Calculated properties

r2SCAN run on Zr6AlO (R-3) finished: magnetic moment = 0.00 μB per formula unit
r2SCANh run on PbBi7PdGa15O36 (P1) finished: total spin moment = 0.00 μB per formula unit
HSE06 run on In8Ga16PN23 (Pm) finished: net moment = 0.00 μB/formula unit
r2SCAN run on LiCuCr4Te8 (F-43m) finished: magnetic moment = 10.95 μB/formula unit
r2SCAN run on PbSbTe (P-3m1) finished: total magnetic moment = 0.00 μB per formula unit
r2SCAN+rVV10 run on palladium(II) selenite (PdSeO3) (P2_1/m) finished: magnetic moment = 0.00 μB/formula unit
r2SCAN run on Ta7C6 (I4/mmm) finished: magnetic moment = 0.00 μB/formula unit
r2SCAN+rVV10 run on Cs3HgCl5 (I4/mcm) finished: magnetic moment per formula unit = 0.00 μB
r2SCAN run on MgCu4As2 (R-3m) finished: magnetic moment = 0.00 μB per formula unit
r2SCANh run on trirutile zinc tantalate finished: net moment = 0.00 μB/formula unit
r2SCAN+SOC run on CrPdAs (Pnma) finished: net moment per formula unit = 3.17 μB
r2SCAN+rVV10 run on Sc2MoO6 (P312) finished: total magnetic moment per formula unit = 0.00 μB
r2SCAN+U run on barium nickel tetrafluoride (BaNiF4) (Cmc2_1) finished: magnetic moment = 0.00 μB/formula unit
optB88-vdW run on Cs2MnCl5Br (I4mm) (remark: another spin order may be lower) finished: magnetic moment = 3.00 μB per formula unit
r2SCAN run on BaCaScGaSnO3 (P4/nmm) finished: net magnetic moment = 0.00 μB per formula unit
r2SCAN run on ScZr2N (P6_3/mmc) finished: net magnetic moment = 0.00 μB per formula unit
r2SCAN run on Zr5FeAu2 (Cmcm) finished: total magnetic moment = 0.00 μB/formula unit
r2SCAN run on beta-Mn3Al9Si finished: magnetic moment = 5.32 μB per formula unit
HISS run on ScMnGe (P4/nmm) (remark: other calculations of this phase find no net moment) finished: magnetic moment per formula unit = 3.88 μB
r2SCAN+rVV10 run on CaSb3O4Br3 (I4mm) finished: total magnetic moment = 0.00 μB per formula unit
r2SCAN run on K3(CO3)F (R-3c) finished: total spin moment = 0.00 μB/formula unit
r2SCAN+D4 run on LiYbCl3 (Cmcm) finished: net magnetic moment = 0.00 μB/formula unit
HSE06+D3 run on MgAl2Te2S2 (R-3m) finished: total magnetic moment = 0.00 μB per formula unit
r2SCAN run on NiSi3P4 (Pmn2_1) finished: magnetic moment per formula unit = 0.00 μB